{"formula": "Al₆N₅P", "sg": "P3m1, trigonal", "xc": "SevenNet-0 (machine-learned potential)", "unit cell volume [Å³]": 141.9, "number of atoms in the cell": 12, "volume per atom [Å³]": 11.83}
{"formula": "KO", "sg": "P63/mmc", "xc": "MACE-MPA-0 (machine-learned potential)", "unit cell volume (8 atoms) [Å³]": 153.1}
{"formula": "Co₈Li₃ZnGe₄", "sg": "I4/mmm, tetragonal", "xc": "MACE-MPA-0 (machine-learned potential)", "unit cell volume (32 atoms) [Å³]": 370.0}
{"formula": "Ba₄TeSI₂", "sg": "Imma, orthorhombic", "xc": "MACE-MPA-0 (machine-learned potential)", "unit cell volume (Z = 4) [Å³]": 1310}
{"formula": "LaTiPt₂Ge₂", "sg": "P3̄m1, trigonal", "xc": "hybrid DFT (HSE06)", "unit cell volume (6 atoms) [Å³]": 114.3}
{"formula": "Mg₄S₂SeTe", "sg": "Cmmm, orthorhombic", "xc": "DFT (PBE)", "unit cell volume [Å³]": 342.4, "number of formula units Z": 2, "volume per atom [Å³]": 21.40}
{"formula": "In₂AsSb", "sg": "P3m1, trigonal", "xc": "DFT (LDA)", "unit cell volume [Å³]": 120.4, "number of formula units Z": 1}
{"formula": "PbO₂", "sg": "I4₁/amd, tetragonal", "xc": "DFT (PBEsol)", "unit cell volume (12 atoms) [Å³]": 193.7, "volume per atom [Å³]": 16.14}
{"formula": "NbS", "sg": "P6̄m2, hexagonal", "xc": "DFT (r2SCAN)", "unit cell volume [Å³]": 93.60, "number of formula units Z": 3}
{"formula": "apatite-type Ba₅Mn₃O₁₂F", "xc": "r2SCAN+U", "unit cell volume (42 atoms) [Å³]": 707.7}
{"formula": "InAl₂", "sg": "I4/mmm, tetragonal", "xc": "DFT (r2SCAN)", "unit cell volume [Å³]": 116.6, "number of formula units Z": 2}
{"formula": "ZrTi₂CuIn₂", "sg": "I4/mmm, tetragonal", "xc": "DFT (r2SCAN)", "unit cell volume (24 atoms) [Å³]": 440.1, "volume per atom [Å³]": 18.34}